Compound  Symmetry  Functional  Result
HfZrS4  C2/m  optB88-vdW  cell volume V (24 atoms) 532.2 Å³
PbSiGe2  Pmm2  LAK  unit cell volume (4 atoms) 111.2 Å³